Compound, Space group, Method, Result
AuSnBi, "F-43m, #216", PET-OMAD-S (machine-learned potential), unit cell volume 321.1 Å³; number of atoms in the cell 12; volume per atom 26.76 Å³
YVI6, R3, r²SCAN+rVV10, "unit cell volume (hexagonal axes, 24 atoms) 921.6 Å³"
bcc In, -, PET-MAD-S 1.6 (machine-learned potential), unit cell volume (2 atoms) 52.85 Å³
Ag7In, Fm-3m, r²SCAN, unit cell volume 569.5 Å³; number of atoms in the cell 32
Cu3Sn(PO4)4, Pm, r²SCAN, unit cell volume 298.3 Å³; number of formula units Z 1; volume per atom 12.43 Å³
Dy5V3C, "Cmcm, #63", GGA-PBE, unit cell volume 851.4 Å³; number of formula units Z 4; volume per atom 23.65 Å³
BiSbS3, "C2/m, #12", PBE+D3(BJ), unit cell volume 481.0 Å³; number of atoms in the cell 20
CuAu-ordered AlGaAs2, P-4m2, GFN1-xTB (tight binding), unit cell volume (4 atoms) 91.26 Å³
KLaZr2O6, I-42m, AM05, unit cell volume 275.0 Å³; number of atoms in the cell 20
LaYIrGa, "Amm2, #38", r²SCAN+SOC, unit cell volume 194.1 Å³; number of formula units Z 2; volume per atom 24.26 Å³
ordered InSe0.5S0.5, "Cm, #8", PET-MAD-S 1.6+D3(BJ) (machine-learned potential), unit cell volume 199.6 Å³; number of atoms in the cell 8
ZnS, "P3121, #152", BLYP, unit cell volume (Z = 3) 106.3 Å³
CrB-type PrNi, -, r²SCAN, unit cell volume 177.4 Å³; number of formula units Z 4; volume per atom 22.17 Å³
Ca2PdAu, "Fm-3m, #225", GGA-PBE, unit cell volume (16 atoms) 372.0 Å³
CaAgRhH6, "F-43m, #216", optB88-vdW, unit cell volume (Z = 4) 350.2 Å³; volume per atom 9.727 Å³
LiY(SeO4)2, "I-4, #82", PBE0, unit cell volume 277.9 Å³; number of atoms in the cell 24